According to PBE, the H<sub>2</sub>N–Si(O)–Si–H surface dimer at −0.5% strain has a steric and strain contribution to the energy of 0.83 eV per dimer and an ionisation potential of 3.98 eV.